{"compound": "Al4GeAs2Se", "space_group": "I-4", "system": "temperature: 300", "method": "r²SCAN", "maximum directional lattice thermal conductivity at 300 K from the Boltzmann transport equation with r2SCAN [W m-1 K-1]": 35.93, "isotope-pure κ_ph at T = 300 K, averaged over directions (BTE, r2SCAN) [W m-1 K-1]": 37.22, "proportion of heat-carrying phonon scattering due to four-phonon interactions in an r2SCAN BTE calculation at 300 K [%]": 8.8, "r2SCAN BTE mean free path Λ_50 at 50% thermal conductivity accumulation at 300 K [nm]": 268.1, "phononic thermal conductivity κ_ph parallel to the crystallographic a axis at 300 K from the BTE at the r2SCAN level [W m-1 K-1]": 35.93, "b-axis lattice thermal conductivity at 300 K from the Boltzmann transport equation with r2SCAN [W m-1 K-1]": 35.93}